AgZn2GaS4 in I-42m, tetragonal
functional: r2SCAN
remark: the crystal is unstable
energy to give off solid S: 0.64 eV per S atom